With DFT-r2SCAN, we obtain for Ca$_2$YBiO$_6$ (space group R3, No. 146) (600 K) a phonon thermal conductivity along the a axis of 3.9 W/m·K, a lattice thermal conductivity along the b axis of 3.9 W/m·K and a c-axis lattice thermal conductivity of 3.5 W/m·K.
With DFT-r2SCAN, we obtain for AgCuSe (space group Cmcm, No. 63) a ΔE(VB1–VB2) of 0.18 eV.
Calculations on Cs$_2$AgLuBr$_6$ (space group Fm$\bar{3}$m, No. 225) with r²SCAN+rVV10 yield an avg. Bader vol. (Cs) of 39.5 Å^3, an avg. Bader vol. (Ag) of 19.1 Å^3, an avg. Bader vol. (Lu) of 13.8 Å^3 and an avg. Bader vol. (Br) of 37.8 Å^3.
Calculations on TlC$_3$H$_2$Se (space group P$\bar{1}$, No. 2) with DFT-HSE06 yield an ε$_∞$ of 5.78, a refractive index of 2.40, a refractive index anisotropy (Δn) of 0.132, an optical reflectivity at photon energies below E$_g$ of 0.170 and an electronic polarizability volume of 16.2 Å³ per formula unit.
Calculations on CdNbNi$_2$ (space group P4/mmm, No. 123) with DFT-HSE06 yield a calculated band-gap energy of 0.00 eV.
With GW (G0W0@r²SCAN), we obtain for MgCd$_2$WN$_4$ (space group I$\bar{4}$2m, No. 121) (using the MgZn$_2$WN$_4$ cell parameters) a calculated band-gap energy of 2.90 eV.
Calculations on SrNiF$_6$ (space group R$\bar{3}$, No. 148) (using the CaNiF$_6$ cell parameters) with G0W0+BSE yield a photon energy of the first optically allowed exciton resonance of 3.177 eV.
With r²SCAN + SOC, we obtain for Ag5(PO4)Se (space group P4/nmm) (remark: The undoped crystal's own electrons and holes change the coefficient by 10 μV/K or more up to 10¹⁸ per cm³ at 600 K and up to 10¹⁹ at 900 K, and the second set's often at heavier doping and lower temperature too. Those values hang on the gap, and on giving electrons and holes the same relaxation time. r2SCAN usually makes a gap too narrow. HSE06 gives these bands a gap of 1.34 eV) an undoped a-axis Seebeck coefficient at 600 K of -76 μV/K, an undoped a-axis Seebeck coefficient at 900 K of -28 μV/K, a S$_c$ (undoped, 600 K) of -360 μV/K and a S$_c$ (undoped, 900 K) of -275 μV/K.